Simulation summary

1. Ge3SiSr (No. 107): HISS minimum optical phonon frequency ω_min at the Γ point (imaginary modes negative) 83.19 cm^-1
2. Ag2Ga3 (No. 15): r²SCAN CIELAB lightness 89, CIE a* 1, b* coordinate in CIELAB colour space 1, CIELAB chroma C* 2
3. Cs2SeF2Cl4 (I4/mmm): r2SCAN+D3(BJ)-ATM direction-averaged optical dielectric constant 2.960, direction-averaged n(0) 1.720, optical birefringence (extraordinary minus ordinary) -0.211
4. arsenopyrite-type rhodium diantimonide, +1.2% [100] uniaxial strain: GGA-PBEsol energy difference ΔE with respect to the unstrained lattice 1.339 meV per atom, tension-positive uniaxial stress 1.793 GPa
5. Al2IrO6 (No. 136): HSE06 electron effective mass along the lightest direction 1.8 m₀, largest principal electron effective mass 3.4 m₀, conduction-band density-of-states effective mass 3.6 m₀, conduction band effective density of states Nc at 300 K 1.7e+20 cm⁻³, effective hole mass 1.8 m₀, DOS effective mass m*_DOS (holes) 3.2 m₀
6. La2Mg2Ag9In (C222): r²SCAN unsigned quadrupole coupling constant (QCC) of In 50.2 MHz, highest nuclear quadrupole resonance frequency of indium 8.16 MHz
7. CuS5Sb2Sc (No. 36), H interstitial defect: r2SCAN+rVV10 with HSE06 band edges (−1/+1) level relative to the valence band maximum 1.01 eV, (−1/+1) level's depth below the conduction band minimum 0.56 eV
8. As4Ga7Sb3 (No. 160), pressure: 4 GPa: r²SCAN mean atomic volume 23.9 Å3/atom
9. Ga5ZnZr6 (No. 71): r²SCAN average interband contribution to Im(ε) in the 800–2500 nm range 21
10. AlCr3Mn2S8 (No. 166), neutral S-site vacancy (next to 1 Al, 2 Cr and 1 Mn), calculated in a cell of 28 atoms: PBEsol+DMFT largest screened d-shell local moment in the paramagnetic phase 4.867 μB, max. instantaneous d moment 4.881 μB
11. 2H delafossite cuprous aluminate: r2SCAN shifted to the HSE06 gap direct-transition absorption onset at α = 1 × 10⁴ cm⁻¹ 3.94 eV, theoretical optical absorption onset relative to Eg 0.44 eV, direct-transition absorption onset at α = 10 × 10⁴ cm⁻¹ 3.97 eV, α_dir(589 nm) 0.00 per μm, ideal PCE at 0.5 μm absorber thickness (direct transitions only) 0.0 %
12. Cl9Cs3Mn2Pb (No. 164): r2SCAN+U+rVV10 effective mass of conduction electrons within the a–b plane 0.75 m₀, electron effective mass along the c axis 1.1 m₀
13. trilithium heptaphosphide (No. 19), C on the P site, site 4a: 0.03 0.93 0.23: r2SCAN with HSE06 band edges (0/+1) level relative to the valence band maximum 0.47 eV, (0/+1) level's depth below the conduction band minimum 2.07 eV, (−1/0) level relative to the valence band maximum 0.63 eV, (−1/0) level's depth below the conduction band minimum 1.91 eV
14. lead hydroxychloride (No. 62): r²SCAN net magnetization 0.00 μ_B/atom
15. BeCdP4Sn2 (No. 82): r2SCAN+SOC σ/τ (undoped, 600 K) 8.6e-05 ×10¹⁸ per Ω m s, σ/τ (undoped, 900 K) 0.0073 ×10¹⁸ per Ω m s
16. Ag2CaF6 (No. 2): r2SCAN+rVV10 single-axis rms displacement u_rms (Ag, 0 K) 0.040 Å, single-axis rms displacement u_rms (Ca, 0 K) 0.049 Å, single-axis rms displacement u_rms (F, 0 K) 0.064 Å
17. cubic VN(100) on cubic GaN(100): r2SCAN+rVV10 with HSE06 band edges (remark: this method failed a lab check: a barrier's change between two metals on one substrate) n-SBH 1.09 eV, p-SBH 1.91 eV
18. BiYZr2 (No. 63): r²SCAN formation energy -0.56 eV/atom
19. WSe2 monolayer/Bi(0001): r2SCAN+rVV10 with HSE06 band edges (remark: this method failed a lab check: a barrier's change between two contacts, against spectra) n-SBH 0.439 eV, p-SBH 1.31 eV
20. AgO8Rb3Se2 (No. 164): r²SCAN O 2p orbital occupancy per atom 5.0, centroid of the occupied O 2p PDOS (E_VBM = 0) -2.40 eV
21. Ba2O6TiY (No. 225): r²SCAN Curie temperature 129 K, mean-field transition temperature TMF 174 K, TCW 174 K, energy span of the magnon dispersion 872 meV
22. HgNa2Se2 (No. 139), Cd on the Na site, 1 out of 10: LDA (remark: doubtful) theoretical maximum bandgap in the neighbourhood of the Fermi energy 0.387 eV
23. Cr4InNiS8 (No. 216): r2SCAN+SOC orbital magnetic moment of nickel with spins along c 0.092 μB, orbital magnetic moment of chromium with spins along c -0.019 μB, μ_orb of Ni (spins ∥ a) 0.050 μB, μ_orb of Cr (spins ∥ a) -0.017 μB
24. CoGeNi2 (No. 139): r²SCAN N(EF) 0.72 per eV per atom